DFT results

DFT (PBEsol) predicts that Mg3BN3 (magnesium boron nitride) [P4/mmm] (+2.4% uniaxial deformation along [110]) (remark: doubtful: the gap is so narrow that the bands may be crossed or inverted) has a computed min. direct gap of 0.220 eV.